{"compound": "barium uranium copper sulfide (Ba₂UCuS₆)", "space_group": "Fm3̄m, cubic", "method": "DFT-PBEsol", "volume [Å³ per atom]": 23}
{"compound": "cesium lithium molybdenum oxide (Cs₂Li₄MoO₆)", "space_group": "P3̄m1, trigonal", "method": "DFT (r2SCAN)", "volume [Å³ per atom]": 13}
{"compound": "FeTaSe4", "space_group": "P2/m", "method": "r2SCAN+rVV10", "largest spin moment within a sphere [μB]": 3.56}
{"compound": "CaAl₂SiO₆", "space_group": "Cc, monoclinic", "system": "neutral O monovacancy (V_O), 4a site (0.14, 0.26, 0.46), O-rich conditions", "method": "DFT (r2SCAN)", "formation energy [eV]": 6.0}
{"compound": "titanium molybdenum cobalt germanide (TiMoCo₂Ge₂)", "space_group": "P4̄2c, tetragonal", "method": "r2SCAN+rVV10", "bulk modulus [GPa]": 196}
{"compound": "hafnium cobalt silicide (Hf₂CoSi₂)", "space_group": "P4/mbm, tetragonal", "method": "DFT (r2SCAN)", "formation energy [eV per atom]": -0.7}
{"compound": "Al₂SiSe", "space_group": "I4̄2d, tetragonal", "method": "r2SCAN+SOC", "undoped Seebeck coefficient with scattering by density of states (900 K) [μV/K]": -747}
{"compound": "rubidium potassium uranium oxide (Rb₂KU₂O₇)", "space_group": "Cmcm, orthorhombic", "method": "r2SCAN+U", "theoretical band gap [eV]": 1.4}
{"compound": "titanium aluminum silicide (TiAlSi)", "space_group": "P6̄2m, hexagonal", "method": "DFT (r2SCAN)", "density of states within about 0.2 eV of the Fermi level [states/eV per atom]": 0.778}
{"compound": "M'-LuTaO4", "space_group": "P2/c", "method": "DFT (r2SCAN)", "mean on site force constant (Lu) [N/m]": 217, "mean on site force constant (Ta) [N/m]": 590, "mean on site force constant (O) [N/m]": 238}
{"compound": "Sc-In-Ga compound Sc₆In₃Ga", "space_group": "P2₁/m, monoclinic", "method": "DFT (r2SCAN)", "states at the Fermi level per eV per atom of its element (Sc 3d)": 0.92, "states at the Fermi level per eV per atom of its element (In 5s)": 0.013, "states at the Fermi level per eV per atom of its element (In 5p)": 0.24, "states at the Fermi level per eV per atom of its element (Ga 4s)": 0.009, "states at the Fermi level per eV per atom of its element (Ga 4p)": 0.18}
{"compound": "Pt-Cu-Ga compound Pt₈Cu₂Ga", "space_group": "C2/m, monoclinic", "method": "DFT (r2SCAN)", "volume [Å³ per atom]": 15}
{"compound": "high-temperature hexagonal barium monoaluminate", "method": "DFT (r2SCAN)", "strongest Raman line [cm-1]": 62, "strongest Raman line percent of area": 25, "strongest Raman line efficiency [×10⁻⁹ per cm per sr]": 28, "total Raman efficiency [×10⁻⁹ per cm per sr]": 110, "mean electronic permittivity": 2.86}
{"compound": "CaSiN2", "space_group": "Cmce", "method": "DFT (r2SCAN)", "magnetic moment [μB per atom]": 0.0}
{"compound": "SnGe₂N₄", "space_group": "R3̄m, rhombohedral", "method": "DFT (r2SCAN)", "theoretical least direct gap [eV]": 2.05}
{"compound": "Mg-Ag-Pb compound Mg₄AgPb₃", "space_group": "P4/mmm, tetragonal", "method": "DFT (r2SCAN)", "formation energy [eV per atom]": -0.1}
{"compound": "L10 PtZn", "method": "DFT (r2SCAN)", "formation energy [eV per atom]": -0.6}
{"compound": "magnesium cadmium selenide (MgCdSe₂)", "space_group": "Pna2₁, orthorhombic", "system": "temperature: 300", "method": "Boltzmann equation in r2SCAN", "mean lattice thermal conductivity in r2SCAN at 300 K [W/(m K)]": 4.8, "lattice thermal conductivity in its worst direction at 300 K by the Boltzmann equation in r2SCAN [W/(m K)]": 4.49, "ratio of the best direction's lattice thermal conductivity to the worst's at 300 K by the Boltzmann equation in r2SCAN": 1.17, "mean width of the phonons, as a share of their frequency, at 300 K by the Boltzmann equation in r2SCAN [%]": 1.10, "share of the lattice thermal conductivity that is tunnelling between modes at 300 K by the Boltzmann equation in r2SCAN [%]": 1.94}
{"compound": "strontium calcium zinc arsenide (SrCaZnAs₂)", "space_group": "Cmc2₁, orthorhombic", "method": "DFT-PBEsol", "remark": "doubtful", "static dielectric constant": 18}
{"compound": "Nd3Os4Ge13", "space_group": "Pm-3n", "method": "DFT (r2SCAN)", "elastic constant (C11) [GPa]": 218, "elastic constant (C12) [GPa]": 77.6, "elastic constant (C44) [GPa]": 67.3}
{"compound": "Y-Sc-Mg-Ag compound YScMg₂Ag₄", "space_group": "R3̄m, rhombohedral", "method": "DFT (r2SCAN)", "plasma frequency [eV]": 4.94, "rms Fermi velocity [×10⁵ m/s]": 5.45, "resistivity times mean free path [×10⁻¹⁶ Ω m²]": 11.9, "lowest plasma frequency [eV]": 4.81, "highest plasma frequency [eV]": 5.00, "resistivity times mean free path along best axis [×10⁻¹⁶ Ω m²]": 11.4}
{"compound": "La-Zn-Ga compound La₈ZnGa₂", "space_group": "C2/m, monoclinic", "method": "DFT (r2SCAN)", "colour CIELAB (L*)": 85, "colour CIELAB (a*)": 0.00, "colour CIELAB (b*)": 0.00, "colour CIELAB (C*)": 0.00}
{"compound": "AgGe₂P₃", "space_group": "Cmc2₁, orthorhombic", "system": "gap: HSE06, wavelength: 365, period: 100, width: 30, height: 150", "method": "r2SCAN with the gap of HSE06, with independent particles", "film's refractive index n at 365 nm": 3.29, "film's extinction coefficient k at 365 nm": 2.55}
{"compound": "I4/mmm Ba2HfS4(001) on Ia-3 Sc2O3(100)", "method": "r2SCAN+rVV10", "work of separation [J/m²]": 1.08, "shortest distance across [Å]": 2.55, "interface dipole [eV]": 0.51}
{"compound": "Ta-Al compound Ta₃Al", "space_group": "Pm3̄n, cubic", "system": "(321) slab", "method": "DFT (r2SCAN)", "surface energy [J/m²]": 2.4}
{"compound": "calcium zinc germanide (Ca₃ZnGe₃)", "space_group": "C2/m, monoclinic", "method": "DFT (r2SCAN)", "elastic constant (C44) [GPa]": 45.6, "elastic constant (C55) [GPa]": 41.5, "elastic constant (C66) [GPa]": 36.3, "elastic constant (C15) [GPa]": -1.2, "elastic constant (C25) [GPa]": 3.9, "elastic constant (C35) [GPa]": -1.0}
{"compound": "Ca₂Sb₂S₅", "space_group": "P2₁/c, monoclinic", "method": "r2SCAN+rVV10", "elastic constant (C46) [GPa]": -3.8}
{"compound": "thallium americium sulfide (Tl₃AmS₃)", "space_group": "P2₁/m, monoclinic", "method": "r2SCAN+rVV10", "mean Bader charge (Tl) [e]": 0.52, "mean Bader charge (Am) [e]": 1.71, "mean Bader charge (S) [e]": -1.09}
{"compound": "lithium silver neptunium chloride (Li₂AgNpCl₈)", "space_group": "P1̄, triclinic", "method": "hybrid DFT (HSE06)", "theoretical least direct gap [eV]": 1.77}
{"compound": "zinc-blende boron nitride", "system": "O–C complex (O_N–C_B)", "method": "hybrid DFT (HSE06)", "remark": "C_B–O_N(-3) has rearranged away from the named sites; some electrons of C_B–O_N(-3) may be the host's own; shallow levels aren't counted", "lowest stable charge [e]": -3}
{"compound": "GaN", "system": "Ca migration by the interstitial mechanism, wurtzite, charge +2", "method": "RPA+ on HSE06's orbitals", "remark": "r2SCAN's value in the smaller cell, where this and the later corrections are taken, differs from the larger cell's by 0.28 eV; this method missed its lab check", "migration barrier (within the (0 0 1) plane) [eV]": 1.40}
{"compound": "Ca4TaNbN6", "space_group": "C2", "method": "DFT-PBEsol", "lowest optical phonon at the zone centre (negative if imaginary) [cm⁻¹]": -92.85}